DFT results

[PBEsol+DMFT] Ru2ZrGe in #123: electronic specific heat coefficient C_el/T = 2.196 mJ/(mol K²)
[PBEsol+DMFT] Pd2TeSe6 in #162: electronic specific heat coefficient C_el/T = 11.700 mJ/(mol K²)
[PBEsol+DMFT] MoFeRhNi in #119: electronic specific heat coefficient C_el/T = 57.24 mJ/(mol K²)
[PBEsol+DMFT] Sc6ZrNb in #25: electronic specific heat coefficient C_el/T = 27.632 mJ/(mol K²)